Calculated properties

According to r²SCAN, hexagonal La2RhSi3 [P6/mmm] has a cell volume per atom of 22 Å3/atom.